DFT results

Within r2SCAN+U, tetragonal BiCrHfO6 [No. 102] is found to have an energy above the convex hull of 115 meV/atom, a density ρ of 8.17 g cm⁻³ and a DFT+SOC formation energy of -2.263 eV per atom.
monoclinic MgZn2O3 [No. 9] (at 300 K) was studied in r2SCAN, where its phonon thermal conductivity (κph) equals 26 W m⁻¹ K⁻¹, its lattice thermal conductivity κ_pure of isotopically pure material equals 28 W m⁻¹ K⁻¹, its phonon thermal conductivity κph in grains of size 100 nm equals 12 W m⁻¹ K⁻¹, its phonon thermal diffusivity Dph equals 9.6 mm²/s, its isochoric heat capacity per unit volume equals 2.72 MJ/(m³ K) and its Cv-weighted anharmonic phonon linewidth as % of frequency equals 0.96.